| Compound | Space group | Functional | Result |
|---|---|---|---|
| Sn3Si | #156 | SevenNet-l3i5 (machine-learned potential) | unit cell volume 127.5 Å³; number of atoms in the cell 4 |
| RhCoAl2 | P4/mmm | MACE-MPA-0 (machine-learned potential) | unit-cell volume (Z = 4) 202.4 Å³; volume per atom 12.65 Å³ |
| HfCu | P4/nmm | rSCAN | unit cell volume (4 atoms) 66.33 Å³ |
| TiV2C2 | #71 | DFT (r2SCAN) | volume of the unit cell 110.5 Å³; number of atoms in the cell 10 |
| LiYS2 | #141 | DFT (PBEsol) | volume of the unit cell (16 atoms) 317.5 Å³ |
| Hg5Cu | P4/mmm | hybrid DFT (HSE06) | unit cell volume (6 atoms) 134.5 Å³ |
| HfTiB2 | #11 | PET-OMat-S (machine-learned potential) | unit cell volume 95.04 Å³; number of atoms in the cell 8 |
| GeSi2 | #180 | DFT (LDA) | conventional cell volume (9 atoms) 141.4 Å³ |
| Pd3Hf | #221 | DFT (LDA) | unit cell volume (4 atoms) 60.27 Å³; volume per atom 15.07 Å³ |
| KAcSeTe | #160 | PET-OMat-S+D3(BJ) (machine-learned potential) | cell volume V (hexagonal axes) 428.1 Å³; number of formula units Z 3 |
| SiC3H9Cl | #11 | r2SCAN+D4 | cell volume V (28 atoms) 308.6 Å³ |
| zinc-blende InP | F-43m | rev-vdW-DF2 | cell volume (8 atoms) 208.1 Å³; volume per atom 26.01 Å³ |